We ran r²SCAN+U shifted to the HSE06 gap on Zn3Ni4Sb2O12 [C2/c] and found that its refractive index at long wavelengths is 1.98, its electronic permittivity is 3.91, its refractive index at 589 nm is 2.03, its birefringence at long wavelengths is 0.038, its birefringence at 589 nm is 0.042 and its onset of direct absorption at 1 per μm is 3.30 eV.
We ran r²SCAN+rVV10 shifted to the HSE06 gap on Al(SH)S [Pm] and found that its refractive index at long wavelengths is 2.03, its electronic permittivity is 4.10, its refractive index at 589 nm is 2.08, its birefringence at long wavelengths is 0.029, its birefringence at 589 nm is 0.036 and its Abbe number is 27.
When Y2MgSe4 [Pnma] is calculated with r²SCAN+rVV10 shifted to the HSE06 gap, the refractive index at long wavelengths is 2.38, the electronic permittivity is 5.65, the refractive index at 589 nm is 2.53, the birefringence at long wavelengths is 0.022, the birefringence at 589 nm is 0.039 and the Abbe number is 12.
We ran r²SCAN shifted to the HSE06 gap + SOC on Na2UO4 [Pccn] and found that its refractive index at long wavelengths is 1.85, its electronic permittivity is 3.43, its refractive index at 589 nm is 1.90, its birefringence at long wavelengths is 0.005, its birefringence at 589 nm is 0.017 and its Abbe number is 25.
We ran r²SCAN+U shifted to the HSE06 gap on BaMn(SO4)2 [P321] and found that its refractive index at long wavelengths is 1.62, its electronic permittivity is 2.64, its refractive index at 589 nm is 1.64, its birefringence at long wavelengths is 0.008, its birefringence at 589 nm is 0.009 and its Abbe number is 73.
We ran r²SCAN+rVV10 shifted to the HSE06 gap on Bi3SbS6 [Cmc21] and found that its refractive index at long wavelengths is 3.40, its electronic permittivity is 11.6, its refractive index at 589 nm is 4.47, its birefringence at long wavelengths is 0.303, its birefringence at 589 nm is 0.859 and its onset of direct absorption at 1 per μm is 1.92 eV.
When LaInPo2 [Amm2] is calculated with r²SCAN shifted to the HSE06 gap + SOC, the refractive index at long wavelengths is 5.32, the electronic permittivity is 28.3, the refractive index at 589 nm is 3.33, the birefringence at long wavelengths is 2.099, the birefringence at 589 nm is 1.779 and the onset of direct absorption at 1 per μm is 0.31 eV.
When NdMnSbO [P4/nmm] is calculated with r²SCAN shifted to the HSE06 gap, the refractive index at long wavelengths is 3.11, the electronic permittivity is 9.68, the refractive index at 589 nm is 3.70, the birefringence at long wavelengths is 0.206, the birefringence at 589 nm is 0.021 and the onset of direct absorption at 1 per μm is 1.46 eV.
We ran r²SCAN+U+rVV10 shifted to the HSE06 gap on Rb4MnSbCl12 [P4/mmm] and found that its refractive index at long wavelengths is 1.88, its electronic permittivity is 3.55, its refractive index at 589 nm is 1.95, its birefringence at long wavelengths is 0.089, its birefringence at 589 nm is 0.021 and its onset of direct absorption at 1 per μm is 1.17 eV.
When Pb2CuNpS5 [Cmc21] is calculated with r²SCAN shifted to the HSE06 gap, the refractive index at long wavelengths is 3.44, the electronic permittivity is 11.8, the refractive index at 589 nm is 2.99, the birefringence at long wavelengths is 0.510, the birefringence at 589 nm is 0.264 and the onset of direct absorption at 1 per μm is 0.86 eV.
When CmH2Br [R-3m] is calculated with r²SCAN+rVV10 shifted to the HSE06 gap, the refractive index at long wavelengths is 2.25, the electronic permittivity is 5.08, the refractive index at 589 nm is 2.35, the birefringence at long wavelengths is 0.106, the birefringence at 589 nm is 0.139 and the Abbe number is 16.
We ran r²SCAN+rVV10 shifted to the HSE06 gap on HgGa2Se2S2 [C2] and found that its refractive index at long wavelengths is 2.59, its electronic permittivity is 6.71, its refractive index at 589 nm is 2.84, its birefringence at long wavelengths is 0.086, its birefringence at 589 nm is 0.157 and its onset of direct absorption at 1 per μm is 2.30 eV.